First-principles data

| crystal | space group | method | result |
|---|---|---|---|
| AgInS₂ | P3m1 | r²SCAN+rVV10 | occupied S 3p band center relative to the Fermi level -4.00 eV |
| Bi₃Sn₃Sr₂ | P6̄2m | r²SCAN+rVV10 | occupied Bi 6p band center relative to the Fermi level -1.99 eV |